Calculations on LaGe3 (P63/mmc) with DFT (r2SCAN) yield an unscreened plasma frequency of 5.97 eV, a Fermi-surface rms average of vF of 8.75 ×10⁵ m/s, a figure of merit ρ0λ of 12.9 ×10⁻¹⁶ Ω m², a smallest intraband plasma frequency of 3.78 eV, a largest principal plasma frequency of 8.85 eV and a resistivity × MFP along the best axis of 6.51 ×10⁻¹⁶ Ω m².
With r2SCAN+U, we obtain for FeIrO4 (P2/c) an unscreened plasma frequency of 1.65 eV, a Fermi-surface rms average of vF of 1.73 ×10⁵ m/s, a figure of merit ρ0λ of 35.0 ×10⁻¹⁶ Ω m², a smallest intraband plasma frequency of 1.30 eV, a largest principal plasma frequency of 2.04 eV and a resistivity × MFP along the best axis of 23.7 ×10⁻¹⁶ Ω m².
With DFT (r2SCAN), we obtain for Ga2Y5B8 (P4/mbm) an unscreened plasma frequency of 2.55 eV, a Fermi-surface rms average of vF of 2.98 ×10⁵ m/s, a figure of merit ρ0λ of 25.0 ×10⁻¹⁶ Ω m², a smallest intraband plasma frequency of 2.27 eV, a largest principal plasma frequency of 2.69 eV and a resistivity × MFP along the best axis of 21.9 ×10⁻¹⁶ Ω m².
With DFT (r2SCAN), we obtain for Zn3Sc2La (P4/mmm) an unscreened plasma frequency of 3.39 eV, a Fermi-surface rms average of vF of 3.36 ×10⁵ m/s, a figure of merit ρ0λ of 15.8 ×10⁻¹⁶ Ω m², a smallest intraband plasma frequency of 2.34 eV, a largest principal plasma frequency of 3.80 eV and a resistivity × MFP along the best axis of 12.8 ×10⁻¹⁶ Ω m².
Calculations on Ga3CuPd4Ba2 (P-4m2) with DFT (r2SCAN) yield an unscreened plasma frequency of 4.24 eV, a Fermi-surface rms average of vF of 5.34 ×10⁵ m/s, a figure of merit ρ0λ of 15.7 ×10⁻¹⁶ Ω m², a smallest intraband plasma frequency of 3.05 eV, a largest principal plasma frequency of 4.72 eV and a resistivity × MFP along the best axis of 12.8 ×10⁻¹⁶ Ω m².
Calculations on Pt6In2H (Fm-3m) with DFT (r2SCAN) yield an unscreened plasma frequency of 3.67 eV, a Fermi-surface rms average of vF of 3.88 ×10⁵ m/s and a figure of merit ρ0λ of 15.7 ×10⁻¹⁶ Ω m².
Calculations on ZrNbGe (P4/nmm) with DFT (r2SCAN) yield an unscreened plasma frequency of 4.11 eV, a Fermi-surface rms average of vF of 5.34 ×10⁵ m/s, a figure of merit ρ0λ of 17.5 ×10⁻¹⁶ Ω m², a smallest intraband plasma frequency of 2.78 eV, a largest principal plasma frequency of 4.64 eV and a resistivity × MFP along the best axis of 14.8 ×10⁻¹⁶ Ω m².
With DFT (r2SCAN), we obtain for Pd7GeP2 (I4/mmm) an unscreened plasma frequency of 3.79 eV, a Fermi-surface rms average of vF of 3.70 ×10⁵ m/s, a figure of merit ρ0λ of 15.5 ×10⁻¹⁶ Ω m², a smallest intraband plasma frequency of 2.71 eV, a largest principal plasma frequency of 4.23 eV and a resistivity × MFP along the best axis of 12.4 ×10⁻¹⁶ Ω m².
Calculations on RuMg2Ca (Cmcm) with DFT (r2SCAN) yield an unscreened plasma frequency of 3.67 eV, a Fermi-surface rms average of vF of 5.10 ×10⁵ m/s, a figure of merit ρ0λ of 19.8 ×10⁻¹⁶ Ω m², a smallest intraband plasma frequency of 3.16 eV, a largest principal plasma frequency of 4.07 eV and a resistivity × MFP along the best axis of 18.0 ×10⁻¹⁶ Ω m².
Calculations on KSrPtO3 (C2/m) with DFT (r2SCAN) yield an unscreened plasma frequency of 1.76 eV, a Fermi-surface rms average of vF of 2.33 ×10⁵ m/s, a figure of merit ρ0λ of 55.5 ×10⁻¹⁶ Ω m², a smallest intraband plasma frequency of 0.05 eV, a largest principal plasma frequency of 3.04 eV and a resistivity × MFP along the best axis of 19.5 ×10⁻¹⁶ Ω m².
With DFT (r2SCAN), we obtain for Y6ZnS4 (Cmcm) an unscreened plasma frequency of 2.56 eV, a Fermi-surface rms average of vF of 3.27 ×10⁵ m/s, a figure of merit ρ0λ of 26.6 ×10⁻¹⁶ Ω m², a smallest intraband plasma frequency of 2.21 eV, a largest principal plasma frequency of 2.76 eV and a resistivity × MFP along the best axis of 23.8 ×10⁻¹⁶ Ω m².
With DFT (r2SCAN), we obtain for ZrNiRh2 (P4/mmm) an unscreened plasma frequency of 4.98 eV, a Fermi-surface rms average of vF of 4.50 ×10⁵ m/s, a figure of merit ρ0λ of 9.77 ×10⁻¹⁶ Ω m², a smallest intraband plasma frequency of 4.73 eV, a largest principal plasma frequency of 5.10 eV and a resistivity × MFP along the best axis of 9.08 ×10⁻¹⁶ Ω m².
Calculations on AlTi8Ge2 (C2/m) with DFT (r2SCAN) yield an unscreened plasma frequency of 1.61 eV, a Fermi-surface rms average of vF of 1.69 ×10⁵ m/s, a figure of merit ρ0λ of 34.7 ×10⁻¹⁶ Ω m², a smallest intraband plasma frequency of 1.42 eV, a largest principal plasma frequency of 1.76 eV and a resistivity × MFP along the best axis of 30.3 ×10⁻¹⁶ Ω m².
With DFT (r2SCAN), we obtain for Zn8Cu5Mn (C2) an unscreened plasma frequency of 4.86 eV, a Fermi-surface rms average of vF of 7.10 ×10⁵ m/s, a figure of merit ρ0λ of 16.2 ×10⁻¹⁶ Ω m², a smallest intraband plasma frequency of 4.67 eV, a largest principal plasma frequency of 5.19 eV and a resistivity × MFP along the best axis of 15.1 ×10⁻¹⁶ Ω m².
With DFT (r2SCAN), we obtain for Y2ZnSnGe (Pmmn) an unscreened plasma frequency of 2.27 eV, a Fermi-surface rms average of vF of 4.51 ×10⁵ m/s, a figure of merit ρ0λ of 45.7 ×10⁻¹⁶ Ω m², a smallest intraband plasma frequency of 1.96 eV, a largest principal plasma frequency of 2.59 eV and a resistivity × MFP along the best axis of 38.1 ×10⁻¹⁶ Ω m².
With DFT (r2SCAN), we obtain for Zr5S2 (C2/c) an unscreened plasma frequency of 2.20 eV, a Fermi-surface rms average of vF of 2.56 ×10⁵ m/s, a figure of merit ρ0λ of 28.1 ×10⁻¹⁶ Ω m², a smallest intraband plasma frequency of 1.61 eV, a largest principal plasma frequency of 2.50 eV and a resistivity × MFP along the best axis of 22.7 ×10⁻¹⁶ Ω m².
Calculations on Mg2Ga9Sn (P4/mmm) with DFT (r2SCAN) yield an unscreened plasma frequency of 8.31 eV, a Fermi-surface rms average of vF of 11.6 ×10⁵ m/s, a figure of merit ρ0λ of 8.71 ×10⁻¹⁶ Ω m², a smallest intraband plasma frequency of 7.74 eV, a largest principal plasma frequency of 8.58 eV and a resistivity × MFP along the best axis of 8.24 ×10⁻¹⁶ Ω m².
With DFT (r2SCAN), we obtain for HoLiGe (P-62m) an unscreened plasma frequency of 0.86 eV, a Fermi-surface rms average of vF of 3.82 ×10⁵ m/s, a figure of merit ρ0λ of 283 ×10⁻¹⁶ Ω m², a smallest intraband plasma frequency of 0.60 eV, a largest principal plasma frequency of 1.22 eV and a resistivity × MFP along the best axis of 162 ×10⁻¹⁶ Ω m².
Calculations on Zn12AgCu6 (R-3) with DFT (r2SCAN) yield an unscreened plasma frequency of 8.43 eV, a Fermi-surface rms average of vF of 12.5 ×10⁵ m/s, a figure of merit ρ0λ of 8.94 ×10⁻¹⁶ Ω m², a smallest intraband plasma frequency of 8.26 eV, a largest principal plasma frequency of 8.78 eV and a resistivity × MFP along the best axis of 8.33 ×10⁻¹⁶ Ω m².
With DFT (r2SCAN), we obtain for BaRh5As2 (Immm) an unscreened plasma frequency of 3.33 eV, a Fermi-surface rms average of vF of 4.08 ×10⁵ m/s, a figure of merit ρ0λ of 19.7 ×10⁻¹⁶ Ω m², a smallest intraband plasma frequency of 2.96 eV, a largest principal plasma frequency of 3.75 eV and a resistivity × MFP along the best axis of 16.4 ×10⁻¹⁶ Ω m².
With DFT (r2SCAN), we obtain for CuLaAs2 (P4/nmm) an unscreened plasma frequency of 5.09 eV, a Fermi-surface rms average of vF of 10.2 ×10⁵ m/s, a figure of merit ρ0λ of 21.5 ×10⁻¹⁶ Ω m², a smallest intraband plasma frequency of 0.85 eV, a largest principal plasma frequency of 6.21 eV and a resistivity × MFP along the best axis of 14.5 ×10⁻¹⁶ Ω m².
Calculations on Al4CoY (Pmma) with DFT (r2SCAN) yield an unscreened plasma frequency of 2.14 eV, a Fermi-surface rms average of vF of 3.05 ×10⁵ m/s, a figure of merit ρ0λ of 39.7 ×10⁻¹⁶ Ω m², a smallest intraband plasma frequency of 2.08 eV, a largest principal plasma frequency of 2.18 eV and a resistivity × MFP along the best axis of 36.5 ×10⁻¹⁶ Ω m².
Calculations on Zn2AuPd2Sc (P-3m1) with DFT (r2SCAN) yield an unscreened plasma frequency of 6.13 eV, a Fermi-surface rms average of vF of 7.04 ×10⁵ m/s, a figure of merit ρ0λ of 9.50 ×10⁻¹⁶ Ω m², a smallest intraband plasma frequency of 5.83 eV, a largest principal plasma frequency of 6.28 eV and a resistivity × MFP along the best axis of 9.29 ×10⁻¹⁶ Ω m².
Calculations on Al4AgBa2Ge3 (P-4m2) with DFT (r2SCAN) yield an unscreened plasma frequency of 3.47 eV, a Fermi-surface rms average of vF of 6.00 ×10⁵ m/s, a figure of merit ρ0λ of 27.7 ×10⁻¹⁶ Ω m², a smallest intraband plasma frequency of 1.52 eV, a largest principal plasma frequency of 4.11 eV and a resistivity × MFP along the best axis of 20.4 ×10⁻¹⁶ Ω m².
Calculations on Ba4LaSe5 (I4/mmm) with r2SCAN+rVV10 yield an unscreened plasma frequency of 2.08 eV, a Fermi-surface rms average of vF of 4.84 ×10⁵ m/s, a figure of merit ρ0λ of 57.3 ×10⁻¹⁶ Ω m², a smallest intraband plasma frequency of 1.01 eV, a largest principal plasma frequency of 2.44 eV and a resistivity × MFP along the best axis of 42.4 ×10⁻¹⁶ Ω m².
Calculations on Ca3InH2 (Cmcm) with DFT (r2SCAN) yield an unscreened plasma frequency of 2.05 eV, a Fermi-surface rms average of vF of 3.20 ×10⁵ m/s, a figure of merit ρ0λ of 41.5 ×10⁻¹⁶ Ω m², a smallest intraband plasma frequency of 1.38 eV, a largest principal plasma frequency of 2.82 eV and a resistivity × MFP along the best axis of 23.7 ×10⁻¹⁶ Ω m².
With DFT (r2SCAN), we obtain for La2Pt4AlSn3 (P-4m2) an unscreened plasma frequency of 4.17 eV, a Fermi-surface rms average of vF of 5.21 ×10⁵ m/s, a figure of merit ρ0λ of 15.8 ×10⁻¹⁶ Ω m², a smallest intraband plasma frequency of 2.51 eV, a largest principal plasma frequency of 4.78 eV and a resistivity × MFP along the best axis of 12.1 ×10⁻¹⁶ Ω m².
With DFT (r2SCAN), we obtain for Sc4SbN3 (P63/mmc) an unscreened plasma frequency of 4.46 eV, a Fermi-surface rms average of vF of 5.59 ×10⁵ m/s, a figure of merit ρ0λ of 15.6 ×10⁻¹⁶ Ω m², a smallest intraband plasma frequency of 2.92 eV, a largest principal plasma frequency of 5.06 eV and a resistivity × MFP along the best axis of 12.7 ×10⁻¹⁶ Ω m².
With DFT (r2SCAN), we obtain for PdAgO3 (Cmmm) an unscreened plasma frequency of 1.74 eV, a Fermi-surface rms average of vF of 1.79 ×10⁵ m/s, a figure of merit ρ0λ of 32.0 ×10⁻¹⁶ Ω m², a smallest intraband plasma frequency of 1.33 eV, a largest principal plasma frequency of 2.04 eV and a resistivity × MFP along the best axis of 25.4 ×10⁻¹⁶ Ω m².
Calculations on W2MnFe5B2 (P4/mbm) with DFT (r2SCAN) yield an unscreened plasma frequency of 2.74 eV, a Fermi-surface rms average of vF of 2.15 ×10⁵ m/s, a figure of merit ρ0λ of 15.9 ×10⁻¹⁶ Ω m², a smallest intraband plasma frequency of 2.31 eV, a largest principal plasma frequency of 3.44 eV and a resistivity × MFP along the best axis of 11.8 ×10⁻¹⁶ Ω m².
Calculations on MnLaSrO4 (I4mm) with r2SCAN+U yield an unscreened plasma frequency of 1.76 eV, a Fermi-surface rms average of vF of 3.31 ×10⁵ m/s, a figure of merit ρ0λ of 69.1 ×10⁻¹⁶ Ω m², a smallest intraband plasma frequency of 0.41 eV, a largest principal plasma frequency of 2.14 eV and a resistivity × MFP along the best axis of 48.2 ×10⁻¹⁶ Ω m².
With DFT (r2SCAN), we obtain for Cu2GaSe2S (Cc) an unscreened plasma frequency of 2.66 eV, a Fermi-surface rms average of vF of 3.43 ×10⁵ m/s, a figure of merit ρ0λ of 25.7 ×10⁻¹⁶ Ω m², a smallest intraband plasma frequency of 2.39 eV, a largest principal plasma frequency of 3.07 eV and a resistivity × MFP along the best axis of 19.2 ×10⁻¹⁶ Ω m².